Formula, Symmetry, Theory, Result
Ni5TlP, P4/mmm, LDA, cell volume V (7 atoms) 83.85 Å³; volume per atom 11.98 Å³
zirconium(IV) silicate, P2, SevenNet-l3i5+D3(BJ) (machine-learned potential), unit cell volume (Z = 3) 280.8 Å³